DFT results

r²SCAN-L run on cubic MgPd2Sn [Fm-3m] finished: unit cell volume (16 atoms) = 271.4 Å³
r2SCAN run on cubic BaF6Pu [Fm-3m] finished: volume of the conventional unit cell (32 atoms) = 853.8 Å³
PBEsol run on orthorhombic KLi2S2SbSe2 [Fmm2] finished: cell volume V = 795.8 Å³, number of atoms in the cell = 32
PBEsol run on hexagonal NSY2 [P6_3/mmc] finished: cell volume V (8 atoms) = 138.6 Å³
r²SCAN+rVV10 run on K3HCl2 [P-3m1] finished: unit-cell volume = 167.2 Å³, number of atoms in the cell = 6
PBEsol run on rhombohedral Cd5Hg2Te7 [R3m] finished: unit cell volume (hexagonal axes) = 1442 Å³, number of formula units Z = 3
PBEsol run on cubic CuGaNiRu [F-43m] finished: cell volume = 195.1 Å³, number of atoms in the cell = 16
r2SCAN run on monoclinic Fe2Ge2La2N [C2/m] finished: cell volume (14 atoms) = 265.7 Å³
r2SCAN run on Mg2Ni3Ga [P63/mmc] finished: volume of the unit cell (Z = 2) = 161.8 Å³
PET-OMat-S (machine-learned potential) run on orthorhombic HfN3NbTi [Imm2] finished: conventional cell volume = 130.2 Å³, number of atoms in the cell = 12
r2SCAN run on cubic AlIn3P4 [P-43m] finished: unit cell volume = 194.5 Å³, number of atoms in the cell = 8, volume per atom = 24.31 Å³
MACE-MPA-0 (machine-learned potential) run on tetragonal AlMo4NbPt2 [P-4m2] finished: volume of the unit cell = 126.3 Å³, number of formula units Z = 1, volume per atom = 15.78 Å³
PBEsol run on monoclinic AuCuSr2 [P2_1/m] finished: volume of the conventional unit cell = 221.9 Å³, number of atoms in the cell = 8
r2SCAN run on Ba6HgSn3Ta2O18 [I4/m] finished: unit cell volume = 874.2 Å³, number of atoms in the cell = 60, volume per atom = 14.57 Å³
r2SCAN run on cubic O6Pb2SbY [Fm-3m] finished: unit cell volume (40 atoms) = 578.8 Å³
r2SCAN run on Sc2CoZnC [P4/mmm] finished: conventional cell volume (Z = 1) = 75.20 Å³, volume per atom = 15.04 Å³
BLYP run on MoF5 [C2/m] (remark: it relaxed far from the starting structure) finished: unit-cell volume (48 atoms) = 2927 Å³
PBEsol run on orthorhombic PdSi2Zr2 [Immm] finished: conventional cell volume = 166.6 Å³, number of atoms in the cell = 10
r²SCAN+rVV10 run on tetragonal BeMn4N2Zr2 [I4mm] finished: cell volume V (Z = 2) = 230.4 Å³
PBEsol+U run on tetragonal MgTe5Zn4 [I-4m2] finished: unit-cell volume (20 atoms) = 569.8 Å³, volume per atom = 28.49 Å³
r²SCAN+U run on CuNiO2 [I41/amd] finished: unit cell volume (Z = 8) = 305.9 Å³, volume per atom = 9.560 Å³
PBEsol run on ZrScZn4 [P63mc] finished: unit-cell volume = 193.1 Å³, number of atoms in the cell = 12
HSE06 run on monoclinic AsPSb2Si2Zn2 [C2] finished: unit cell volume = 379.7 Å³, number of formula units Z = 2
r2SCAN run on Ca3Pt4Ge4 [Immm] finished: cell volume V = 413.6 Å³, number of formula units Z = 2
HSE06 run on rhombohedral AlAs4Cd4Ga3S4 [R3m] finished: volume of the conventional unit cell (hexagonal axes) = 1154 Å³, number of atoms in the cell = 48
PET-OMAD-S (machine-learned potential) run on orthorhombic Au2Se4SnZn [Ama2] finished: cell volume V = 820.9 Å³, number of atoms in the cell = 32
r²SCAN+rVV10 run on rhombohedral BiCO3 [R-3m] finished: cell volume V (hexagonal axes, Z = 6) = 398.9 Å³
r2SCAN run on orthorhombic AlGe2N3 [Pca2_1] finished: volume of the unit cell (Z = 4) = 302.4 Å³
HSE06 run on orthorhombic MoNd3O7 [P2_12_12_1] finished: conventional cell volume = 627.4 Å³, number of formula units Z = 4
r2SCAN run on rhombohedral Co3O8Pd5 [R-3m] finished: unit-cell volume (hexagonal axes, 48 atoms) = 517.4 Å³
r²SCAN+U run on rhombohedral BaNiO6Sb2 [R3] finished: unit cell volume (hexagonal axes) = 403.8 Å³, number of formula units Z = 3
r2SCAN run on rhombohedral lithium bismuthate [R3c] finished: unit cell volume (hexagonal axes) = 346.8 Å³, number of formula units Z = 6, volume per atom = 11.56 Å³